First-principles data

rhombohedral ordered PbGe0.5Sn0.5 [#166] was studied in PET-OMat-S (machine-learned potential), where its formation energy equals 0.20 eV/atom.

Gd3AsS2 [P-3m1] was studied in r2SCAN, where its formation energy equals -2.11 eV/atom.

orthorhombic BeGeN2 [#29] was studied in r2SCAN, where its formation energy equals -0.66 eV/atom.

CrGe4 [P-3m1] was studied in r2SCAN, where its formation energy equals 0.04 eV/atom.

rhombohedral Cs2Cu3HfF12 [#166] was studied in r2SCAN+U, where its formation energy equals -2.80 eV/atom.

Rb2TlNi2F7 [I4/mmm] was studied in r2SCAN+U, where its formation energy equals -2.51 eV/atom.

Within r2SCAN, orthorhombic Ru2Si [#62] is found to have a formation energy of -0.40 eV/atom.

Within r2SCAN, monoclinic SnP2O6 [#15] is found to have a formation energy of -2.07 eV/atom.

tetragonal GdCo2Si2 [#139] was studied in r2SCAN, where its formation energy equals -0.73 eV/atom.

KV4(P4O13)(PO4)(P2O7) [P-1] was studied in r2SCAN+U, where its formation energy equals -2.55 eV/atom.

Within r2SCAN, double perovskite Ca2CoReO6 is found to have a formation energy of -2.34 eV/atom.

Within MACE-MPA-0 (machine-learned potential), monoclinic CuNiZn2Ge [#10] (1/1 superlattice) is found to have a formation energy of -0.11 eV/atom.